| crystal | symmetry | functional | result |
|---|---|---|---|
| Co2ZrSi2 | I4/mmm | SCAN | unit cell volume (Z = 2) 131.4 Å³ |
| Hg$_3$ZnSe$_4$ | No. 121 | SevenNet-0 (machine-learned potential) | volume of the conventional unit cell 464.1 Å³; number of formula units Z 2; volume per atom 29.01 Å³ |
| LaPt$_3$Ga$_4$ | No. 123 | N12 | unit cell volume (8 atoms) 148.8 Å³ |
| InGaY4N6 | Cm | DFT (PBEsol) | cell volume V 374.0 Å³; number of formula units Z 2 |